Calculated properties

Within GGA-PBEsol, iridium is found to have a cell volume (4 atoms) of 56.16 Å³ and a volume per atom of 14.04 Å³.
Within GGA-PBEsol, Hf2PdPt5 (I4/mmm) is found to have a cell volume of 252.3 Å³ and a number of atoms in the cell of 16.
Within GGA-PBE, SnGeSiS6 (Cc) is found to have a cell volume of 926.6 Å³, a number of atoms in the cell of 36 and a volume per atom of 25.74 Å³.
Within revTPSS, Hg1 La1 Pd3 Rh1 (R3m, no. 160) is found to have a cell volume (hexagonal axes, Z = 3) of 324.6 Å³.
Cr2 Ru1 S5 (Pmn21, no. 31) was studied in r²SCAN+rVV10, where its cell volume (Z = 8) equals 1030 Å³.
Within PET-OMAD-S (machine-learned potential), Al1 Rh1 Ta1 Zn1 (F-43m, no. 216) is found to have a cell volume of 237.1 Å³ and a number of formula units Z of 4.
Mg3Rh8Tl4Sn3 (I4/mmm) was studied in r²SCAN, where its cell volume (36 atoms) equals 634.3 Å³ and its volume per atom equals 17.62 Å³.
Mg12Zn2AlMoTe16 (I-42m) was studied in r²SCAN+rVV10, where its cell volume (Z = 2) equals 2081 Å³.
Within r²SCAN, Ga5 N4 Ti8 (P-6m2, no. 187) is found to have a cell volume of 225.2 Å³ and a number of atoms in the cell of 17.
Within r²SCAN-L, cubic TiS2 (Fd-3m) is found to have a cell volume of 935.3 Å³ and a number of atoms in the cell of 48.
Within r²SCAN, B8 Cd1 Hg1 Nb1 Tl1 Zr4 (P3m1, no. 156) is found to have a cell volume (Z = 1) of 215.8 Å³ and a volume per atom of 13.49 Å³.
Within PET-OMat-S (machine-learned potential), Fe1 Mg1 Pt1 Rh1 (F-43m, no. 216) is found to have a cell volume of 232.8 Å³ and a number of atoms in the cell of 16.